Calculated properties

Crystal, Symmetry, Theory, Result
Au₂GeSc₂Si, "Pm, no. 6", r²SCAN, NN Au–Si separation 2.62 Å; NN Sc–Au separation 2.64 Å; NN Au–Ge separation 2.68 Å
GeNaO₅P, "C2/c, no. 15", r²SCAN, NN P–O separation 1.54 Å; NN Ge–O separation 1.77 Å; NN Na–O separation 2.19 Å
O₇ScSi₂Y, "C2, no. 5", r²SCAN, NN Si–O separation 1.62 Å; NN Sc–O separation 2.11 Å; NN Y–O separation 2.22 Å
I₆KTl₂U, "R3, no. 146", r2SCAN+U, NN U–I separation 3.15 Å; NN K–I separation 3.47 Å; NN Tl–I separation 3.49 Å
Mg₂As₂O₇·2H₂O, "P2₁/c, no. 14", r²SCAN, NN H–O separation 0.97 Å; NN As–O separation 1.65 Å; NN Mg–O separation 2.04 Å
C4H5O3F3, P-1, r2SCAN+rVV10, NN H–O separation 0.98 Å; NN C–H separation 1.09 Å; NN C–O separation 1.22 Å; NN C–F separation 1.34 Å
Rh18Zn11B8, P4/mbm, r²SCAN, NN Rh–B separation 2.10 Å; shortest Zn–Zn distance 2.53 Å; NN Rh–Zn separation 2.57 Å; NN Zn–B separation 2.58 Å
Ba₅BiO₁₅Po₄, "C2/m, no. 12", r²SCAN, NN Po–O separation 2.12 Å; NN Bi–O separation 2.27 Å; NN Ba–O separation 2.69 Å
AlF₃H₂O₂Pb, "P-1, no. 2", r2SCAN+rVV10, NN O–H separation 0.98 Å; NN H–F separation 1.67 Å; NN Al–F separation 1.80 Å; NN Pb–O separation 2.41 Å
C₂CuGaV₄, "P-6m2, no. 187", r²SCAN, NN V–C separation 1.99 Å; NN V–Cu separation 2.64 Å; NN V–Ga separation 2.69 Å
Ti3TaC2N2, R-3m, r²SCAN, NN Ti–N separation 2.13 Å; NN Ti–C separation 2.14 Å; NN Ta–C separation 2.20 Å
Fe₂O₇Ti₂, "C2/m, no. 12", r2SCAN+U, NN Ti–O separation 1.78 Å; NN Fe–O separation 1.94 Å